DFT results

W2MoSe6 [P-6m2] by r2SCAN + spin-orbit coupling → r2SCAN gap with SOC 1.06 eV
Ba12Pd6Au [Im-3] by r2SCAN → density of states at the Fermi level with spin-orbit coupling 0.49 per eV per atom
fcc Al(110) deposited on chalcopyrite ZnSnSb2(110), fit 3 by r2SCAN+rVV10 → shortest interatomic distance across the interface 2.59 Å, dipole-induced potential shift at the interface -0.551 eV
cubic ZnS(110) deposited on cubic RbCl(110) by r2SCAN+rVV10 → work of separation W_sep 0.315 J/m2, shortest interatomic distance across the interface 2.45 Å, dipole-induced potential shift at the interface 2.21 eV
wurtzite magnesium telluride(10-10) surface by r2SCAN (remark: on (10−10), C next to Mg, H to Te) → r2SCAN CH4* dissociation barrier 2.17 eV, ΔE‡_diss from CH4(g) (r²SCAN) 2.043 eV, r2SCAN dissociative adsorption energy of CH4 (adjacent fragments) 2.01 eV, ETS(CH4 dissociation, r²SCAN) 2.04 eV
Rh3ZrGe2 [P63/mmc, #194] by r2SCAN → mean Zr Bader volume 13.1 Å3, mean Rh Bader volume 16.9 Å3, mean Ge Bader volume 14.0 Å3
AlCu2BS4 [I-4, #82], Mg substituting for Al (MgAl) by r2SCAN with HSE06 band edges → E(0/-1) - E_VBM 0.15 eV, E_CBM - E(0/-1) 2.85 eV
Bi3SbTe3 [P21/m, #11] by ωB97X → calculated energy gap 4.17 eV
rhombohedral KPrO2(0001) deposited on orthorhombic CsS(011) by r2SCAN+rVV10 → work of separation W_sep 0.488 J/m2, shortest interatomic distance across the interface 2.95 Å, dipole-induced potential shift at the interface -1.29 eV
BaPt6Ga4 [P-6m2] by r2SCAN → ρλ product along the least favorable axis 17.4 ×10⁻¹⁶ Ω m²
CuRbCsAs [Pmn21, #31] by DD-r2SCANH with spin-orbit coupling → calculated energy gap 1.33 eV
Y5SbSe4 [Immm] by r2SCAN+rVV10 → absorptive part of the interband relative permittivity at 3 eV 4.1, absorptive part of the interband relative permittivity at 5 eV 6.8
KMgBiI6 [P312] by PET-OMAD-S (machine-learned potential) → bulk modulus K 11 GPa
SnY2Te4 [Cm, #8], P = 2 GPa by r2SCAN → hole effective mass mh* harmonically averaged over directions 0.676 m_0
GeAsTe3 [P-31m, #162], CB electrons by r2SCAN + spin-orbit coupling (remark: The undoped crystal's own electrons and holes change the coefficient by 10 μV/K or more up to 10¹⁸ per cm³ at 600 K and up to 10¹⁹ at 900 K, and the second set's often at heavier doping and lower temperature too. Those values hang on the gap, and on giving electrons and holes the same relaxation time. r2SCAN usually makes a gap too narrow. HSE06 gives these bands a gap of 0.53 eV) → thermopower S with 1e+18 carriers/cm³ at 900 K -109 μV/K, thermopower S with 1e+19 carriers/cm³ at 900 K -212 μV/K, thermopower S with 1e+20 carriers/cm³ at 900 K -194 μV/K, thermopower S with 1e+21 carriers/cm³ at 900 K -93 μV/K
CuZrHfGe4 [Cmcm, #63] by r2SCAN → N(EF) 0.26 per eV per atom
Ta2NbWB4 [Amm2] by r2SCAN → absorptive part of the interband relative permittivity at 0.5 eV 47, absorptive part of the interband relative permittivity at 0.75 eV 33, absorptive part of the interband relative permittivity at 1 eV 28, absorptive part of the interband relative permittivity at 1.25 eV 27, absorptive part of the interband relative permittivity at 1.5 eV 28, absorptive part of the interband relative permittivity at 2 eV 21
SrRh2Al2 [P4/nmm] by r2SCAN → partial DOS of Sr 4d states at EF per eV and Sr atom 0.29, partial DOS of Rh 4d states at EF per eV and Rh atom 0.32, partial DOS of Al 3p states at EF per eV and Al atom 0.42
NiPd2Au [P4/mmm] by r2SCAN → net magnetization 0.00 μB/atom
BaAu9Sb2 [R-3m] by r2SCAN → n(Sb 5p) per atom summed over filled states 3.3, EF-referenced center of mass of the occupied Sb 5p partial DOS -3.23 eV
ZnCu2GeSeS3 [Cm, #8] by r2SCAN → calculated density 4.74 g cm⁻³, signed distance to the hull of all other phases (positive above) 11 meV/atom, cohesive energy Ec 3.59 eV per atom
CaLa4Y3Se8 [R-3m] by r2SCAN+rVV10 → partial DOS of Ca 3d states at EF per eV and Ca atom 0.27, partial DOS of La 5d states at EF per eV and La atom 1.06, partial DOS of La 4f states at EF per eV and La atom 0.22, partial DOS of Y 4d states at EF per eV and Y atom 0.75, partial DOS of Se 4p states at EF per eV and Se atom 0.075
Zn6RhY2 [P-3m1, #164] by r2SCAN → N(EF) 0.57 per eV per atom
Mn2K3Br8 [R-3m, #166] by r2SCAN+U+rVV10 → enthalpy of formation -1.41 eV per atom